Simulation summary

- HgCd2SeS2 [Cmc2_1]: a model fitted to full electron-phonon transport (PBEsol, on bands fitted to HSE06's) best power factor with electrons, as a mean over directions, by a model fitted to full matrix elements 5.5 μW/(cm K²)
- InP (indium monophosphide): a model fitted to full electron-phonon transport (PBEsol, on bands fitted to HSE06's) best power factor with electrons, as a mean over directions, by a model fitted to full matrix elements 16 μW/(cm K²)
- ZnGa2GeN4 [Pmn2_1], carriers: electrons: a model fitted to full electron-phonon transport (PBEsol, on bands fitted to HSE06's) best power factor with electrons, as a mean over directions, by a model fitted to full matrix elements 14 μW/(cm K²)